IrB2 in Pmmn, orthorhombic by TM → unit cell volume 56.23 Å³, number of atoms in the cell 6